First-principles data

| crystal | space group | case | functional | result |
|---|---|---|---|---|
| LaMg5Ge2 | Immm | - | DFT (r2SCAN) | elastic tensor component C11 111 GPa; elastic tensor component C12 20.3 GPa; elastic tensor component C13 32.3 GPa; elastic tensor component C22 98.6 GPa; elastic tensor component C23 30.1 GPa; elastic tensor component C33 113 GPa |
| HfRhCo4 | F-43m | - | DFT-PBEsol | net magnetic moment μ 1.03 Bohr magnetons per atom |
| PZO (PbZrO3) | P2_1/c | positive charge carriers (holes) | r2SCAN with spin–orbit coupling | Seebeck coefficient S at T = 600 K and doping concentration 1e+18 cm⁻³ 792 μV K⁻¹; Seebeck coefficient S at T = 600 K and doping concentration 1e+19 cm⁻³ 594 μV K⁻¹; Seebeck coefficient S at T = 600 K and doping concentration 1e+20 cm⁻³ 396 μV K⁻¹; Seebeck coefficient S at T = 600 K and doping concentration 1e+21 cm⁻³ 197 μV K⁻¹ |
| Sr2MnGe2O7 melilite | - | - | r2SCAN+U and HSE06 | maximum longitudinal piezoelectric coefficient e33* 0.01 C m⁻²; highest longitudinal piezoelectric charge constant d 0.0 pC/N; largest piezoelectric shear constant d 1.9 pC/N; magnitude of the piezoelectric charge constant under hydrostatic pressure 0.0 pC/N; maximum longitudinal piezoelectric voltage coefficient g33* 0.4 mV m/N; max. thickness-mode k² 0.0 % |